DFT results

Compound & Symmetry & Functional & Remark & Pugh's ratio B/G & Longitudinal sound velocity v$_{L}$ [km s⁻¹] & Transverse sound velocity [km s⁻¹] & Average sound velocity [km s⁻¹] & Debye temperature [K] & Theoretical minimum κ$_{L}$ [W/(m·K)] \\
\hline
ScPd$_{2}$Si$_{2}$ & I4/mmm & r2SCAN & metallic, and in good metals electrons carry most of the heat & 3.18 & 5.67 & 2.67 & 3.00 & 355 & 0.96 \\
Tl$_{4}$Ni$_{7}$(PO$_{4}$)$_{6}$ & Cm & r²SCAN+U & - & 2.07 & 5.25 & 2.85 & 3.18 & 411 & 1.1 \\